[PBEsol] NbTaW2 in Cmm2: cell volume V = 132.1 Å³, number of formula units Z = 2
[GFN1-xTB (tight binding)] Ag9Cu in No. 12: unit cell volume = 369.0 Å³, number of atoms in the cell = 20
[r2SCAN] CuNi3O4 in No. 69: conventional cell volume = 317.6 Å³, number of formula units Z = 4
[PBEsol] Zn2HgBiI3 in No. 6: volume of the unit cell = 258.6 Å³, number of formula units Z = 1
[r2SCAN] LiScTiO4 in No. 5: unit-cell volume = 152.2 Å³, number of formula units Z = 2
[LDA] ordered AgBr0.5Cl0.5 in No. 123: cell volume V = 83.81 Å³, number of atoms in the cell = 4
[LDA] Ba2SnTiO6 in Pmm2: conventional cell volume = 130.0 Å³, number of formula units Z = 1
[optB88-vdW] CaLaNi2Si4 in No. 38: unit-cell volume = 282.5 Å³, number of formula units Z = 2, volume per atom = 17.66 Å³
[PBEsol] diamond cubic Si in Fd-3m: unit cell volume (8 atoms) = 160.4 Å³
[PBEsol] LiVTe2 in No. 164: cell volume = 337.1 Å³, number of formula units Z = 4
[PET-OMAD-S (machine-learned potential)] Hf2Ga2Al in No. 43: conventional cell volume (40 atoms) = 690.3 Å³
[r2SCAN+rVV10] HfNb2O7 in C2/c: volume of the unit cell = 485.2 Å³, number of atoms in the cell = 40, volume per atom = 12.13 Å³
[HSEsol] Zr2Co2Ag in No. 71: conventional cell volume (Z = 2) = 163.9 Å³
[PBEsol] ReTe2 in Pa-3: cell volume V = 274.2 Å³, number of formula units Z = 4
[rev-vdW-DF2] ordered SnTe1.5S0.5 in No. 8: conventional cell volume (24 atoms) = 704.4 Å³, volume per atom = 29.35 Å³
[PBEsol] Ca6Mg3AgAu2 in No. 65: volume of the unit cell = 636.6 Å³, number of atoms in the cell = 24